We ran HSE06 with spin–orbit coupling on electron carriers in Na2AuBi [Cmcm] and found that its maximum power factor per unit relaxation time (PF/τ) for Seebeck magnitudes ≥ 100 μV/K at 600 K is 23 ×10¹⁰ W/(m K² s) and its maximum power factor per unit relaxation time (PF/τ) for Seebeck magnitudes ≥ 100 μV/K at 900 K is 51 ×10¹⁰ W/(m K² s).
When the F 1s core level of PdF4 [Fdd2] (reference: LiF, in space group 225) is calculated with DFT (r2SCAN), the core-level shift is 0.22 eV, the initial-state term of the binding energy shift ΔEB is 2.73 eV and the final-state contribution to the core-level shift is -2.51 eV.
When AlGaPbBr6 [R3] (+0.5% [11-20] uniaxial strain) is calculated with vdW-DF-C09, the calculated minimum direct band gap is 2.781 eV.
We ran PBEsol+D3 on an isolated sheet of 2H-tin disulfide [P-3m1] (3 ML) and found that its cleavage energy is 0.43 J m-2.